compound, symmetry, method, cell volume [Å³], number of formula units Z
Nb3Te2I6, "P3m1, #156", r2SCAN+D4, 357.6, 1